Simulation summary

crystal  case  method  remark  trap level σ over sites (vertical transition 0 → +1, energies from E$_v$) [eV]
non-crystalline O$_{66.67}$Te$_{33.33}$  K interstitial defect  HSE06  this method missed its lab check; a learned potential made the glass; only 3 of 6 sites gave a value  0.38